Calculated properties

[r2SCAN] ZnInSn (P-1, no. 2), 119Sn Mössbauer spectrum: Sn Mössbauer shift δ (w.r.t. CaSnO₃ or SnO₂) = 2.77 mm/s, electric quadrupole splitting at the tin nucleus = 0.15 mm/s, electric field gradient (EFG) V_zz at tin nuclei = -1.81 ×10²¹ V/m², (V_xx − V_yy)/V_zz at the Sn site = 0.38
[PBEsol+DMFT at 600 K with a fixed double counting] Co₉Si (Imma, no. 74), double counting: fixed, bands: pbesol, kelvin: 600: share of the density of states projected onto magnetic ions at the poorer gap edge in dynamical mean-field theory (0 if there is no gap or a wide band sets it) = 0.00 %, mean long-time local moment on cobalt in dynamical mean-field theory = 1.02 μB
[r2SCAN] La₂Ir₄Sn₃Sb (P-4m2, no. 115): per-atom electron population of the occupied Sn(5s) states = 1.3, occupied Sn 5s band centre relative to E_F = -8.17 eV, per-atom electron population of the occupied Sn(5p) states = 2.6, occupied Sn 5p band centre relative to E_F = -3.56 eV, per-atom electron population of the occupied Sb(5s) states = 1.5, occupied Sb 5s band centre relative to E_F = -10.41 eV
[DSH] AuAlS₂ (I-42d, no. 122): calculated minimum direct band gap = 2.315 eV
[DD-RSH-CAM] C₉H₇P₃ (P-1, no. 2), +2% biaxial strain in the (001) plane, other dimensions held: calculated band gap E_g = 2.9 eV
[Boltzmann equation in r2SCAN+rVV10] LiZr₂RhIrCuSn₂ (P-4m2, no. 115) (remark: without scattering by electrons): max/min LTC anisotropy at room temperature (DFT-r2SCAN + BTE) = 1.14, lattice thermal conductivity along the least conductive direction at room temperature (BTE, r2SCAN) = 1.47 W/m·K, r2SCAN BTE lattice thermal conductivity at room temperature, averaged over x, y and z = 1.61 W/m·K
[r2SCAN] Ca₃Rh₂Ag (P4/mmm, no. 123): average QTAIM charge of Ca = 1.28 e, average QTAIM charge of Rh = -1.44 e, average QTAIM charge of Ag = -0.94 e
[r2SCAN] MgHf₂Ir₂ (P4/mbm, no. 127): Drude plasma energy ħΩ_p = 4.33 eV, v_F,rms = 5.04 ×10⁵ m/s, ρ_0λ product = 14.0 ×10⁻¹⁶ Ω m², lowest plasma frequency ω_p = 3.37 eV, largest principal plasma frequency = 4.74 eV, ρλ product along the best axis = 12.0 ×10⁻¹⁶ Ω m²
[rVV10] TlSnI₃ (thallium tin triiodide) (R-3, no. 148): C13 = 16.38 GPa, C33 = 16.71 GPa, C44 = 3.06 GPa, isotropic Poisson ratio (VRH) = 0.457, longitudinal wave speed c_L in a polycrystal = 1.922 km s⁻¹, shear sound speed (polycrystalline) = 0.542 km s⁻¹
[r2SCAN] Mg₃AgGa₁₂ (P4/mmm, no. 123): elastic constant C11 = 83.0 GPa, elastic constant C12 = 48.4 GPa, elastic constant C13 = 49.5 GPa, elastic constant C33 = 83.9 GPa, elastic constant C44 = -0.4 GPa, elastic constant C66 = 8.1 GPa
[r2SCAN shifted to the HSE06 gap] Tl₂Cu(SeO₄)₂·6H₂O Tutton's salt: principal refractive index at 589 nm (axis inclined 46° to c) = 1.63, index of refraction along b at a wavelength of 589 nm = 1.64, index of refraction at 589 nm along a principal axis tilted 32° from a = 1.65 [lab value: refractive index = 1.6396 (monoclinic, single crystal, at 589 nm, least principal value)]
[r2SCAN] La2NiScSe5 (Cmc21): average QTAIM charge of La = 1.83 e, average QTAIM charge of Ni = 0.31 e, average QTAIM charge of Sc = 1.75 e, average QTAIM charge of Se = -1.14 e
[r2SCAN] Pd₅B₂/AlN (000-1): areal energy density of the interface = 1.85 J/m²
[B3LYP] alpha-manganese sulfate (remark: in its own antiferromagnetic order): magnetic moment = 0.0 Bohr magnetons per atom
[r2SCAN] ZnSc₂Se₄ (Fd-3m, no. 227): crystallographic density D_x = 4.70 g cm⁻³, signed distance to the hull of all other phases (positive above) = 14 meV/atom, E_coh = 4.44 eV atom⁻¹
[r2SCAN with HSE06 band edges] beta-beryllium oxide, F_{O}, in the growth that favours it most: midgap formation energy = 0.51 eV
[r2SCAN+rVV10] CaRh₄Bi₁₂ (Im-3, no. 204) (remark: metallic, and in good metals electrons carry most of the heat): B/G = 2.30, compressional wave velocity = 3.46 km s⁻¹, transverse sound velocity = 1.82 km s⁻¹, average acoustic velocity = 2.03 km s⁻¹, Debye temp. = 202 K, minimum lattice thermal conductivity = 0.44 W/m·K
[r2SCAN] C40 vanadium disilicide, v_{Si}⁰, Si-rich: ΔE_f without atomic relaxation = 2.66 eV
[r2SCAN] NASICON-type cesium zirconium phosphate, at 600 K: κ_L = 1.3 W/m·K, monoisotopic lattice thermal conductivity = 1.3 W/m·K, lattice thermal conductivity including grain-boundary scattering (100 nm grains) = 1.2 W/m·K, phonon thermal diffusivity D_ph = 0.54 mm²/s, ρc_v = 2.41 MJ/(m³ K), heat-capacity-weighted anharmonic phonon linewidth as a percentage of frequency = 6.3
[r2SCAN] Sc₅Ti₃N₈ (R-3m, no. 166), (01-12) surface plane, outermost layer Sc₂Ti₂N₄, subsurface Sc₃TiN₄: work function Φ = 2.5 eV
[r2SCAN] U₂₀Si₁₆C₃ (P6/mmm, no. 191): density of states at the Fermi energy including spin-orbit interaction = 1.22 per eV per atom
[r2SCAN] LiSi₂O₂(AsO₄) (C2/c, no. 15): E above hull = 54 meV/atom, E_coh = 5.54 eV atom⁻¹, crystallographic density D_x = 3.57 g cm⁻³
[HSE06] AgNO₃ (silver nitrate) (R3c, no. 161), F_{O} (remark: further charges may be stable): E(+/-) - E_VBM = 1.29 eV, E_CBM - E(+/-) = 2.29 eV
[PBEsol] AgAlSnSe₄ (I-4, no. 82): cell volume per atom = 26 A^3/atom